When Co2NiIr3 (space group Cmmm) is calculated with r²SCAN, the net moment is 0.86 μB/formula unit.

When Sn4NiMn (space group I4/mcm) is calculated with r2SCAN+rVV10, the net magnetic moment is 0.00 μB/formula unit.

We ran HISS on TiRb2KCl6 (space group R-3) (remark: another spin order may be lower) and found that its magnetic moment is 1.0 μB per formula unit.

When MnPbS3 (space group P6_3mc) is calculated with GGA-PBEsol (remark: another spin order may be lower), the net magnetic moment per f.u. is 2.91 Bohr magnetons.

When Ni7PdPtFe3 (space group Pmmm) is calculated with rMGGAC (remark: another spin order may be lower), the total magnetic moment per formula unit is 15.29 μB.

We ran WC on CuAg2Co (space group P-6m2) (remark: another spin order may be lower) and found that its total magnetic moment is 1.81 μB per formula unit.

When In2BiCaO6 (space group R3) is calculated with r²SCAN, the total magnetic moment is 0.00 μB per formula unit.

We ran HSE on Re2CuLaO6 (space group R32) and found that its magnetic moment is 0.00 μB/formula unit.

We ran r2SCAN+U on Fe8O9 (space group P-1) and found that its net moment per formula unit is 0.00 μB.

When PbZrO3 (space group Amm2) is calculated with r2SCANh, the magnetic moment is 0.00 μB/formula unit.

We ran PBE+D3(BJ) on MoReTe4 (space group P-6m2) and found that its magnetic moment per formula unit is 0.49 μB.

When ZrYN2 (space group P6_3/mmc) is calculated with r2SCAN+rVV10, the net moment per formula unit is 0.00 μB.

When melilite-type Be2LiNa2F7 is calculated with r²SCAN, the net moment is 0.00 μB/formula unit.

We ran GGA-PBEsol on V2CuS4 (space group F-43m) and found that its magnetic moment is 0.00 μB/formula unit.

We ran r2SCAN+rVV10 on WV3Se8 (space group Cm) and found that its total magnetic moment per formula unit is 0.00 μB.

When sodium nickel oxide (NaNiO2) (space group P2_1/c) is calculated with GGA-PBEsol (remark: other calculations of this phase find no net moment), the total magnetic moment is 1.0 μB per formula unit.

When Th2ScSiN5 (space group Imma) is calculated with r²SCAN, the total magnetic moment is 0.00 μB per formula unit.

We ran r2SCAN+U on Lu3Cu8O16 (space group P-4) and found that its net moment per formula unit is 0.00 μB.

We ran r²SCAN on TiTa4B6 (space group Cmmm) and found that its magnetic moment per formula unit is 0.00 μB.

When AgSc3N (space group I4/mcm) is calculated with r²SCAN, the magnetic moment is 0.00 μB per formula unit.

When NiAlB (space group Pnma) is calculated with GGA-PBE, the total magnetic moment is 0.00 μB per formula unit.

We ran HSEsol on BiSm3O6 (space group Ia-3) (remark: 4f moments left out) and found that its net moment is 0.00 μB/formula unit.

When AlScB2O6 (space group C2/c) is calculated with r²SCAN, the magnetic moment per formula unit is 0.00 μB.

When TaIn17Sb6S36 (space group Pm) is calculated with HSEsol (remark: the magnetic order is undecided), the net moment is 2.00 μB/formula unit.

When ilmenite magnesium titanate is calculated with r²SCAN, the total magnetic moment is 0.00 μB/formula unit.

When ReScMgO6 (space group P-1) is calculated with r2SCAN+rVV10, the net magnetic moment is 0.00 μB/formula unit.

We ran r2SCAN+U on NaCu5O8Se2Cl3 (space group Pnma) and found that its total spin moment is 0.00 μB per formula unit.

When MgMnTe2 (space group Pna21) is calculated with r2SCAN+rVV10, the net moment per formula unit is 0.00 μB.

We ran r²SCAN on Ti5Cr (space group Cmmm) and found that its magnetic moment is 0.00 μB per formula unit.

When elpasolite FeNaRb2F6 is calculated with r2SCAN+U, the total spin moment is 0.00 μB/formula unit.

We ran r²SCAN on WMgB4 (space group Immm) and found that its net magnetic moment is 0.00 μB per formula unit.

We ran r²SCAN on Fe10ScSi2 (space group Immm) and found that its magnetic moment per formula unit is 23.5 μB.